First-principles data

Task: estimate the r²SCAN result for cubic CoFe7N2 (space group No. 225).
Answer: ρ_calc 7.33 g cm⁻³

Task: estimate the r2SCAN+rVV10 result for orthorhombic Zn2AsBr (space group No. 33).
Answer: ρ_calc 4.84 g cm⁻³, energy above the convex hull of competing phases 20 meV/atom and E_coh 2.46 eV atom⁻¹

Task: estimate the r²SCAN result for trigonal Al4Fe3Mn2 (space group No. 164).
Answer: ρ_calc 5.44 g cm⁻³, energy above the convex hull of competing phases 50 meV/atom, E_coh 4.10 eV atom⁻¹ and electronic density of states at the Fermi level N(E_F) 0.50 per eV per atom

Task: estimate the r²SCAN result for tetragonal MoZr5Si4 (space group No. 83).
Answer: ρ_calc 6.160 g cm⁻³, mean NN distance 2.603 Å, a 6.915 Å, lattice parameter c 3.746 Å and ⟨d⟩ from the Mo site to its 4 NNs 2.719 Å